- VCr2Ge (Ama2): r²SCAN magnetisation μ$_{0M}$ 0.073 T, spin polarization at E$_F$ -11 %
- Ge$_2$La$_5$Pd (Pbam): r²SCAN La 5d projected DOS at the Fermi level (states/eV per La atom) 0.74, La 4f projected DOS at the Fermi level (states/eV per La atom) 0.070, Pd 4d projected DOS at the Fermi level (states/eV per Pd atom) 0.093, Ge 4s projected DOS at the Fermi level (states/eV per Ge atom) 0.005, Ge 4p projected DOS at the Fermi level (states/eV per Ge atom) 0.14
- Mn$_2$NbSe$_6$ (C2/m): r²SCAN+SOC MAE per unit volume 0.10 MJ/m³, magnetocrystalline anisotropy energy 0.041 meV per magnetic atom, magnetic anisotropy field H$_K$ 0.62 T, κ (magnetic hardness) 0.87, theoretical (BH)_max 33 kJ/m³, spin magnetization 0.41 T
- C$_{11}$H$_{14}$O$_3$S$_2$ (P2$_1$): r²SCAN+rVV10 per-atom electron population of the occupied C(2p) states 2.9, centroid of the occupied C 2p PDOS (E$_{VBM}$ = 0) -4.69 eV, per-atom electron population of the occupied H(1s) states 0.7, centroid of the occupied H 1s PDOS (E$_{VBM}$ = 0) -5.30 eV, per-atom electron population of the occupied O(2p) states 4.7, centroid of the occupied O 2p PDOS (E$_{VBM}$ = 0) -3.62 eV
- GeSc$_4$Te$_4$ (C2/m): r²SCAN+rVV10 color coordinate L* 70, CIELAB a* 2, CIELAB b* (+ yellow, − blue) 2, CIE 1976 a,b chroma 3
- ordered Hf$_{0.5}$Ti$_{0.5}$C (R$\bar{3}$m): r²SCAN ΔE$_f$ -1.0 eV atom⁻¹
- HLaO(11$\bar{2}$0) surface (R$\bar{3}$m), thickness t = 10.0 Å: MACE-MPA-0 (machine-learned potential) surface energy per unit area 0.9 J/m²
- half-Heusler IrSnTa: r²SCAN shifted to the HSE06 gap α$_{direct}$ at λ = 589 nm 0.00 per μm, η$_{max}$ of an ideal 0.5 μm thick solar cell (direct transitions only) 9.8 %
- CuMgSe$_4$Zn$_2$(100) surface (I$\bar{4}$2m), thickness t = 5.6 Å: GGA-PBEsol calculated E$_{gap}$ 0.0 eV
- Mn$_2$RuSn (F$\bar{4}$3m), ↑↓↑↓ spin order: WC magnetization M 0.0 μ_B/atom
- RaBiO2Cl (Cmcm): HSE calculated direct gap E$_g$^dir 4.19 eV
- Ru6PdP4 (P-6m2): r²SCAN optical reflectivity R at 450 nm 49 %, optical reflectivity R at 550 nm 53 %, optical reflectivity R at 633 nm 54 %, optical reflectivity R at 650 nm 53 %
- Ba2AgBi (Fm-3m): HSE06+SOC Seebeck coefficient at zero doping and 300 K with 1/τ(E) ∝ DOS(E) -101 uV/K, Seebeck coefficient at zero doping and 600 K with 1/τ(E) ∝ DOS(E) -62 uV/K, Seebeck coefficient at zero doping and 900 K with 1/τ(E) ∝ DOS(E) -49 uV/K
- CdClO$_4$Re (C2/m): r²SCAN shifted to the HSE06 gap photon energy at which the direct absorption coefficient reaches 1 μm⁻¹ 4.51 eV, calculated absorption onset relative to the band gap 0.16 eV, photon energy at which the direct absorption coefficient reaches 10 μm⁻¹ 5.56 eV, α$_{direct}$ at λ = 589 nm 0.00 per μm, η$_{max}$ of an ideal 0.5 μm thick solar cell (direct transitions only) 0.0 %
- In$_2$SSe$_2$ (R$\bar{3}$m): PET-OMAD-S+D3(BJ) (machine-learned potential) V/N 23 Å³/atom
- Pb3CdBi (No. 11): HSE V/N 30 Å³/atom
- GaPt$_3$Sr$_3$ (C2/m): r²SCAN V/N 25 Å³/atom
- MoNb$_3$O$_8$(001) surface (Cm), O-terminated, with O and O beneath: r²SCAN workfunction 3.1 eV
- TbCu2In (No. 225), (111) slab: GGA-PBEsol surface energy per unit area 1.4 J/m²
- GeS$_4$Sc$_2$ (Pnma): HSE calculated E$_{gap}$ 1.9 eV
- AgAu$_6$Sn (P$\bar{6}$m2): r²SCAN calculated E$_{gap}$ with SO coupling 0.00 eV
- InPtRhTi(101) surface (I$\bar{4}$m2), Pt-terminated, with In beneath: r²SCAN workfunction 4.3 eV
- MgO$_3$Sn$_2$ (Pnma): HSE ε$_∞$ 6.11, refractive index (RI) 2.47, optical anisotropy Δn 0.418, normal-incidence reflectivity from ε$_∞$ 0.180, high-frequency polarizability α$_∞$ 14.1 Å³ per formula unit
- amorphous SiO$_2$–SrO–MgO (77 mol% SiO$_2$, 14 mol% SrO, 9 mol% MgO): r²SCAN+rVV10 (remark: a learned potential made the glass) amorphous limit of thermal conductivity (Cahill–Pohl) at 300 K 0.98 W m-1 K-1, Cahill minimum lattice thermal conductivity κ$_{min}$ at high temperature 1.1 W m-1 K-1, longitudinal speed of sound 5.44 km/s, S-wave velocity 3.21 km/s
- S$_4$SiTl$_4$ (Cc), Se$_{\mathrm{S}}$ defect, lattice site 4a (0.35 0.35 0.63), growth environment most favourable for its incorporation: r²SCAN+rVV10 with HSE06 band edges (remark: further charges may be stable) formation energy with the Fermi level at midgap -0.01 eV
- ordered ZnGe$_{0.5}$Si$_{0.5}$N$_2$ (P2$_1$), v$_{\mathrm{N}}$ defect, position 2a, x/a = 0.44, y/b = 0.87, z/c = 0.39: r²SCAN with HSE06 band edges (remark: further charges may be stable) emission FWHM at 300 K for hole capture in charge state 0 0.48 eV
- AgCuTiTe3 (C2/m): HSE06+SOC intrinsic S at T = 300 K along the principal axis with the smallest σ 142 uV/K, intrinsic S at T = 600 K along the principal axis with the smallest σ 73 uV/K, intrinsic S at T = 900 K along the principal axis with the smallest σ 53 uV/K
- As$_2$Fe$_2$H$_2$O$_{10}$Pb (C2/m): r²SCAN+U minimum hydrogen–oxygen bond distance d$_{min}$ 0.98 Å, minimum arsenic–oxygen bond distance d$_{min}$ 1.66 Å, minimum iron–oxygen bond distance d$_{min}$ 1.96 Å, minimum lead–oxygen bond distance d$_{min}$ 2.59 Å
- Rb2LiAsO4 (P21), Cs substituting for Rb (7-fold site), 1 in 8: r²SCAN+D4 (remark: doubtful: it includes the strain energy of another functional's geometry) substitution energy 0.1 eV
- BaMg$_2$Sb$_2$ (I4/mmm), T = 300 K: r²SCAN+rVV10 phonon frequency below which 50% of the heat is carried 52 1/cm, phonon frequency below which 90% of the heat is carried 245 1/cm
- BeTe$_4$Zn$_3$ (P$\bar{4}$3m), Zn$_{\mathrm{Be}}$ defect, Δμ at the growth limit of lowest defect ΔH$_f$: r²SCAN+rVV10 with HSE06 band edges formation energy with the Fermi level at midgap -0.08 eV
- BiKMg (P4/nmm): r²SCAN+rVV10 per-atom electron population of the occupied K(3p) states 6.0, centroid of the occupied K 3p PDOS (E$_{VBM}$ = 0) -14.78 eV, per-atom electron population of the occupied Bi(6s) states 1.8, centroid of the occupied Bi 6s PDOS (E$_{VBM}$ = 0) -10.12 eV, per-atom electron population of the occupied Bi(6p) states 4.8, centroid of the occupied Bi 6p PDOS (E$_{VBM}$ = 0) -1.53 eV